Computed values

| Formula | Symmetry | Functional | Result |
|---|---|---|---|
| orthorhombic Mg$_{3}$Ni$_{4}$P$_{4}$ | Immm | r²SCAN | volume of the conventional unit cell 289.3 Å³; number of atoms in the cell 22; volume per atom 13.15 Å³ |
| Cu | Im-3m | GFN1-xTB (tight binding) | volume of the conventional unit cell (2 atoms) 28.21 Å³ |
| tetragonal PbZn$_{4}$Te$_{5}$ | I$\bar{4}$m2 | r²SCAN | volume of the conventional unit cell 634.6 Å³; number of atoms in the cell 20; volume per atom 31.73 Å³ |
| tetragonal Mg$_{2}$CdZnS$_{4}$ | P$\bar{4}$2m | SevenNet-0 (machine-learned potential) | volume of the conventional unit cell 184.9 Å³; number of atoms in the cell 8 |